Zr4V2C3 in P31m, No. 157 | optB88-vdW | unit cell volume (9 atoms) 134.5 Å³
PbSn4ZnSe6 in P2/m | optB88-vdW | conventional cell volume (12 atoms) 332.2 Å³
SbSeI in Pnma, No. 62 | HSE06 | conventional cell volume 417.2 Å³ | number of formula units Z 4
BaSr3Mg2As4 in Cm, No. 8 | MACE-MPA-0 (machine-learned potential) | volume of the conventional unit cell 601.8 Å³ | number of formula units Z 2 | volume per atom 30.09 Å³
FeHC5O4 in C2/m, No. 12 | r²SCAN | unit-cell volume 444.8 Å³ | number of atoms in the cell 44
HP3-SiS2 | r²SCAN | volume of the conventional unit cell (12 atoms) 268.3 Å³ | volume per atom 22.36 Å³
TiW2Co in Imm2 | EAM (force field) | conventional cell volume (8 atoms) 123.6 Å³
Al5InN6 in C2/m | SevenNet-l3i5 (machine-learned potential) | unit cell volume (Z = 2) 221.9 Å³
CrPdNi4 in F-43m | HSEsol (remark: not the ground state) | unit-cell volume (Z = 4) 289.4 Å³ | volume per atom 12.06 Å³
Cs2KCoC6N6 in Fm-3m, No. 225 | r²SCAN | unit cell volume 1514 Å³ | number of atoms in the cell 64 | volume per atom 23.65 Å³
GdCdO2Br in P21/m, No. 11 | PBE+U | unit cell volume 226.4 Å³ | number of atoms in the cell 10
Ga8Ti8O27S in P1 | HSE06 | conventional cell volume (Z = 1) 525.8 Å³
SnSi4C5 in P3m1, No. 156 | GFN1-xTB (tight binding) | unit cell volume 116.6 Å³ | number of formula units Z 1
LaPd3As2 in C2/m, No. 12 | r²SCAN | cell volume 671.8 Å³ | number of formula units Z 6
SrCa3O4 in Pm-3m, No. 221 | r²SCAN | unit cell volume 117.8 Å³ | number of formula units Z 1 | volume per atom 14.72 Å³
RbNiF4 in P-62m, No. 189 | r2SCAN+U | unit cell volume (Z = 3) 267.3 Å³
BaSrScGaSnO3 in Pbcm, No. 57 | r²SCAN | conventional cell volume (Z = 4) 616.3 Å³
Mg3ZnPb2S4Se2 in P1, No. 1 | r²SCAN | conventional cell volume 316.6 Å³ | number of atoms in the cell 12
YCu3P2 in P-3m1, No. 164 | r²SCAN | unit cell volume 89.28 Å³ | number of formula units Z 1
NaHS in P21/m | PBEsol+D3 | volume of the conventional unit cell 96.00 Å³ | number of formula units Z 2 | volume per atom 16.00 Å³
half-Heusler TiPtSn in F-43m | r²SCAN | unit cell volume 237.0 Å³ | number of atoms in the cell 12 | volume per atom 19.75 Å³
Ti2NiAl3 in R-3m, No. 166 | LDA | conventional cell volume (hexagonal axes, Z = 3) 255.3 Å³ | volume per atom 14.19 Å³
VMoO5 in P4/n, No. 85 | r2SCAN+U+rVV10 | cell volume V (14 atoms) 177.2 Å³ | volume per atom 12.66 Å³
NaSn2As2 in P63/mmc, No. 194 | r2SCAN+rVV10 | conventional cell volume 257.6 Å³ | number of atoms in the cell 10
ScIrZnGa in F-43m, No. 216 | r²SCAN | cell volume V 241.0 Å³ | number of formula units Z 4 | volume per atom 15.06 Å³
LaPtGe2 in Cmcm | PBEsol | unit-cell volume (16 atoms) 330.9 Å³
LuCoC2 in Amm2, No. 38 | r2SCAN+rVV10 | volume of the unit cell 89.36 Å³ | number of atoms in the cell 8 | volume per atom 11.17 Å³
PdNi2AgIn2 in Cmmm, No. 65 | AM05 | unit cell volume 209.5 Å³ | number of formula units Z 2
Sr4Ag3Ga in Pmm2, No. 25 | r²SCAN | unit cell volume 251.8 Å³ | number of atoms in the cell 8
cubic HgTe in F-43m, No. 216 | PBE | volume of the unit cell (8 atoms) 293.3 Å³
BeCdSn2SbAs3 in Cm, No. 8 | HISS | unit cell volume 415.9 Å³ | number of atoms in the cell 16 | volume per atom 25.99 Å³
HfZrTaNbSn2 in C2, No. 5 | r²SCAN | cell volume (12 atoms) 252.3 Å³